Sn3SrTe4 in P4/mmm, No. 123; HSE06+SOC; thermopower S (undoped, T = 300 K): 130 μV/K; thermopower S (undoped, T = 600 K): 110 μV/K; thermopower S (undoped, T = 900 K): 85 μV/K
AlBiS3 in P2_1/c, No. 14; r²SCAN+SOC; Seebeck coefficient along the maximum-conductivity direction at zero doping and T = 900 K: 500 μV/K
Li3CuO3 in P42/mnm; r²SCAN+SOC (remark: The undoped crystal's own electrons and holes change the coefficient by 10 μV/K or more up to 10¹⁸ per cm³ at 900 K, and the second set's often at heavier doping and lower temperature too. Those values hang on the gap, and on giving electrons and holes the same relaxation time. r2SCAN usually makes a gap too narrow; The holes are so heavy that they may hop rather than move in bands, which the calculation assumes); Seebeck coefficient Sa of the undoped material at 900 K: -700 μV/K
PdBr2 (palladium dibromide) in C2/c, No. 15; HSE06+SOC; thermopower S (undoped, T = 900 K): -590 μV/K
IrSb2 in P2_1/c, No. 14; r²SCAN+SOC (remark: The undoped crystal's own electrons and holes change the coefficient by 10 μV/K or more up to 10¹⁸ per cm³ at 600 K and up to 10¹⁹ at 900 K, and the second set's often at heavier doping and lower temperature too. Those values hang on the gap, and on giving electrons and holes the same relaxation time. HSE06 gives these bands a gap of 0.81 eV); intrinsic S at room temperature along the principal axis with the smallest σ: 703 μV/K; intrinsic S at T = 600 K along the principal axis with the smallest σ: 355 μV/K; intrinsic S at T = 900 K along the principal axis with the smallest σ: 239 μV/K
Sr2AlSiP in P21/m; r²SCAN+SOC (remark: The undoped crystal's own electrons and holes change the coefficient by 10 μV/K or more up to 10¹⁸ per cm³ at 600 K and up to 10¹⁹ at 900 K, and the second set's often at heavier doping and lower temperature too. Those values hang on the gap, and on giving electrons and holes the same relaxation time. r2SCAN usually makes a gap too narrow. HSE06 gives these bands a gap of 0.73 eV); Seebeck coefficient along the maximum-conductivity direction at zero doping and T = 300 K: 364 μV/K; Seebeck coefficient along the maximum-conductivity direction at zero doping and T = 600 K: 198 μV/K; Seebeck coefficient along the maximum-conductivity direction at zero doping and T = 900 K: 128 μV/K; undoped Seebeck coefficient along the second-best conducting direction at room temperature: -481 μV/K; undoped Seebeck coefficient along the second-best conducting direction at 600 K: -274 μV/K; undoped Seebeck coefficient along the second-best conducting direction at 900 K: -193 μV/K
Ni3Ti-type Pt3Ti; r²SCAN+SOC (remark: The undoped crystal's own electrons and holes change the coefficient by 10 μV/K or more up to 10²¹ per cm³ at 300 K, up to 10²¹ at 600 K and up to 10²¹ at 900 K, and the second set's often at heavier doping and lower temperature too. Those values, of which some even have their sign reversed, hang on the overlap, and on giving electrons and holes the same relaxation time. HSE06 gives these bands no gap); Seebeck coefficient Sa of the undoped material at room temperature: 32 μV/K; Seebeck coefficient Sa of the undoped material at 600 K: 57 μV/K; Seebeck coefficient Sa of the undoped material at 900 K: 63 μV/K; intrinsic Seebeck coefficient along the c axis at room temperature: -46 μV/K; intrinsic Seebeck coefficient along the c axis at 600 K: -19 μV/K; intrinsic Seebeck coefficient along the c axis at 900 K: 10 μV/K
Ga2Te3 (digallium tritelluride) in Cc, No. 9; HSE06+SOC; Seebeck coefficient along the maximum-conductivity direction at zero doping and T = 600 K: 133 μV/K; Seebeck coefficient along the maximum-conductivity direction at zero doping and T = 900 K: 0 μV/K; undoped Seebeck coefficient along the second-best conducting direction at 600 K: -644 μV/K; undoped Seebeck coefficient along the second-best conducting direction at 900 K: -426 μV/K; intrinsic S at T = 600 K along the principal axis with the smallest σ: 114 μV/K; intrinsic S at T = 900 K along the principal axis with the smallest σ: 10 μV/K
CuYBaSe3 in Cmcm, No. 63; HSE06+SOC; thermopower S (undoped, T = 900 K): -254 μV/K
Au3P11 in Cm, No. 8; r²SCAN+SOC (remark: The undoped crystal's own electrons and holes change the coefficient by 10 μV/K or more up to 10¹⁸ per cm³ at 900 K, and the second set's often at heavier doping and lower temperature too. Those values hang on the gap, and on giving electrons and holes the same relaxation time. r2SCAN usually makes a gap too narrow. HSE06 gives these bands a gap of 1.06 eV); Seebeck coefficient along the maximum-conductivity direction at zero doping and T = 600 K: 296 μV/K; Seebeck coefficient along the maximum-conductivity direction at zero doping and T = 900 K: 212 μV/K; undoped Seebeck coefficient along the second-best conducting direction at 600 K: 95 μV/K; undoped Seebeck coefficient along the second-best conducting direction at 900 K: 80 μV/K; intrinsic S at T = 600 K along the principal axis with the smallest σ: -106 μV/K; intrinsic S at T = 900 K along the principal axis with the smallest σ: -49 μV/K
CaB2C2 in I4/mcm; HSE06+SOC; thermopower S (undoped, T = 600 K): 52 μV/K; thermopower S (undoped, T = 900 K): 27 μV/K
RhY2SbO7 in Imma, No. 74; r²SCAN+SOC; thermopower S (undoped, T = 900 K): -159 μV/K
Al3BC in P6_3/mmc, No. 194; HSE06+SOC; thermopower S (undoped, T = 600 K): -301 μV/K; thermopower S (undoped, T = 900 K): -204 μV/K
SeS2 (selenium disulfide) in C2, No. 5; r²SCAN+SOC; Seebeck coefficient along the maximum-conductivity direction at zero doping and T = 900 K: 133 μV/K; undoped Seebeck coefficient along the second-best conducting direction at 900 K: 354 μV/K; intrinsic S at T = 900 K along the principal axis with the smallest σ: 387 μV/K
Rb2As3 in Fmmm, No. 69; r²SCAN+SOC (remark: The undoped crystal's own electrons and holes change the coefficient by 10 μV/K or more up to 10¹⁸ per cm³ at 600 K and up to 10¹⁹ at 900 K, and the second set's often at heavier doping and lower temperature too. Those values hang on the gap, and on giving electrons and holes the same relaxation time. r2SCAN usually makes a gap too narrow. HSE06 gives these bands a gap of 0.93 eV); thermopower S (undoped, T = 600 K): 125 μV/K; thermopower S (undoped, T = 900 K): 117 μV/K
HfP2 (hafnium diphosphide) in Pnma, No. 62; r²SCAN+SOC (remark: The undoped crystal's own electrons and holes change the coefficient by 10 μV/K or more up to 10²¹ per cm³ at 300 K, up to 10²¹ at 600 K and up to 10²¹ at 900 K, and the second set's often at heavier doping and lower temperature too. Those values, of which some even have their sign reversed, hang on the overlap, and on giving electrons and holes the same relaxation time. r2SCAN can close a real gap. HSE06 gives these bands no gap); intrinsic Seebeck coefficient along the c axis at room temperature: -9 μV/K; intrinsic Seebeck coefficient along the c axis at 600 K: -10 μV/K; intrinsic Seebeck coefficient along the c axis at 900 K: -10 μV/K
BiGaNi2Zr2 in I-42d, No. 122; HSE06+SOC; thermopower S (undoped, T = 300 K): -410 μV/K; thermopower S (undoped, T = 600 K): -217 μV/K; thermopower S (undoped, T = 900 K): -177 μV/K
Hf2N2S in P-3m1, No. 164; r²SCAN+SOC; thermopower S (undoped, T = 600 K): -93 μV/K; thermopower S (undoped, T = 900 K): -103 μV/K
AgTlS in Pnma, No. 62; HSE06+SOC; thermopower S (undoped, T = 600 K): -220 μV/K; thermopower S (undoped, T = 900 K): -144 μV/K
BiSbTe3 in R3m; r²SCAN+SOC (remark: The undoped crystal's own electrons and holes change the coefficient by 10 μV/K or more up to 10¹⁹ per cm³ at 300 K, up to 10²⁰ at 600 K and up to 10²⁰ at 900 K, and the second set's often at heavier doping and lower temperature too. Those values hang on the gap, and on giving electrons and holes the same relaxation time. r2SCAN usually makes a gap too narrow. HSE06 gives these bands a gap of 0.06 eV); thermopower S (undoped, T = 300 K): 19 μV/K; thermopower S (undoped, T = 600 K): 25 μV/K; thermopower S (undoped, T = 900 K): 19 μV/K
CuAlSnSe4 in I-4; r²SCAN+SOC (remark: The undoped crystal's own electrons and holes change the coefficient by 10 μV/K or more up to 10¹⁸ per cm³ at 900 K, and the second set's often at heavier doping and lower temperature too. Those values hang on the gap, and on giving electrons and holes the same relaxation time. r2SCAN usually makes a gap too narrow. HSE06 gives these bands a gap of 1.52 eV); Seebeck coefficient Sa of the undoped material at 600 K: -556 μV/K; Seebeck coefficient Sa of the undoped material at 900 K: -390 μV/K; intrinsic Seebeck coefficient along the c axis at 600 K: -336 μV/K; intrinsic Seebeck coefficient along the c axis at 900 K: -135 μV/K
InBa2SbSe5 in Cmc2_1, No. 36; r²SCAN+SOC (remark: The undoped crystal's own electrons and holes change the coefficient by 10 μV/K or more up to 10¹⁸ per cm³ at 900 K, and the second set's often at heavier doping and lower temperature too. Those values hang on the gap, and on giving electrons and holes the same relaxation time. r2SCAN usually makes a gap too narrow. HSE06 gives these bands a gap of 1.45 eV); thermopower S (undoped, T = 600 K): -356 μV/K; thermopower S (undoped, T = 900 K): -233 μV/K
Bi2Sr2Ba in P-3m1, No. 164; HSE06+SOC; Seebeck coefficient Sa of the undoped material at 600 K: -760 μV/K; Seebeck coefficient Sa of the undoped material at 900 K: -500 μV/K; intrinsic Seebeck coefficient along the c axis at 600 K: -173 μV/K; intrinsic Seebeck coefficient along the c axis at 900 K: -208 μV/K
SrSb2 in P21/m; r²SCAN+SOC (remark: The undoped crystal's own electrons and holes change the coefficient by 10 μV/K or more up to 10¹⁹ per cm³ at 300 K, up to 10²⁰ at 600 K and up to 10²⁰ at 900 K, and the second set's often at heavier doping and lower temperature too. Those values, of which some even have their sign reversed, hang on the gap, and on giving electrons and holes the same relaxation time. r2SCAN usually makes a gap too narrow. HSE06 gives these bands a gap of 0.07 eV); Seebeck coefficient along the maximum-conductivity direction at zero doping and T = 300 K: 36 μV/K; Seebeck coefficient along the maximum-conductivity direction at zero doping and T = 600 K: -20 μV/K; Seebeck coefficient along the maximum-conductivity direction at zero doping and T = 900 K: -38 μV/K; undoped Seebeck coefficient along the second-best conducting direction at room temperature: -40 μV/K; undoped Seebeck coefficient along the second-best conducting direction at 600 K: -58 μV/K; undoped Seebeck coefficient along the second-best conducting direction at 900 K: -77 μV/K